Simulation summary

CuScOS in R-3m by r²SCAN => cell volume V (hexagonal axes, Z = 6) 326.4 Å³
Ir4Eu3Ge4 in I-43m, no. 217 by r²SCAN => cell volume V (22 atoms) 447.7 Å³, volume per atom 20.35 Å³
In4GaP2As3 in R3m by vdW-DF-C09 => cell volume V (hexagonal axes, 30 atoms) 800.0 Å³
RhSrP in P-6m2, no. 187 by r²SCAN => cell volume V 64.45 Å³, number of formula units Z 1
Sn3GeTe4 in P4/mmm, no. 123 by r2SCAN+rVV10 => cell volume V 243.0 Å³, number of formula units Z 1
TiAl4C4 in P-3m1, no. 164 by PBE => cell volume V 203.8 Å³, number of formula units Z 2
4Hb-TaS2 in P63/mmc by rVV10 => cell volume V 237.2 Å³, number of formula units Z 4
AlCuGeTe4 in I-4, no. 82 by r2SCAN+rVV10 => cell volume V 408.5 Å³, number of formula units Z 2